Al4TeSeS2 (P3m1)
functional: DFT-LDA
softest optical mode frequency at q = 0 (negative if unstable): 23.67 1/cm